With PBEsol+U, we obtain for MgZnO2 [No. 156] a unit cell volume of 47.54 Å³ and a number of formula units Z of 1.
With SCAN+rVV10, we obtain for CsTiTe2 [C2/c] a unit cell volume of 653.6 Å³ and a number of atoms in the cell of 16.
With PBEsol, we obtain for wurtzite CdSe [P63mc] a unit cell volume of 112.5 Å³ and a number of formula units Z of 2.
With PET-OMat-S (machine-learned potential), we obtain for L11 CoPt [No. 166] a unit cell volume (hexagonal axes) of 81.47 Å³ and a number of formula units Z of 3.
Calculations on CePt4 [No. 139] with SevenNet-l3i5 (machine-learned potential) yield a unit cell volume of 189.6 Å³ and a number of atoms in the cell of 10.
Calculations on LiLuNiSn [No. 216] with r2SCAN yield a unit cell volume of 264.6 Å³ and a number of atoms in the cell of 16.
With GFN1-xTB (tight binding), we obtain for SnGe [No. 186] a unit cell volume of 113.1 Å³ and a number of formula units Z of 2.
With PBEsol, we obtain for Mg3BN3 [No. 123] a unit cell volume (7 atoms) of 74.66 Å³ and a volume per atom of 10.66 Å³.
Calculations on Sc3SeS [P2/m] with r2SCAN+SOC yield a unit cell volume of 207.6 Å³ and a number of formula units Z of 2.
Calculations on HfTiSi2 [No. 31] with PBEsol yield a unit cell volume of 124.8 Å³ and a number of formula units Z of 2.
With MACE-MPA-0 (machine-learned potential), we obtain for HfZrTiO6 [No. 156] a unit cell volume of 95.24 Å³, a number of atoms in the cell of 9 and a volume per atom of 10.58 Å³.
Calculations on Pt6InGa5 [No. 191] with r2SCAN yield a unit cell volume of 215.8 Å³ and a number of atoms in the cell of 12.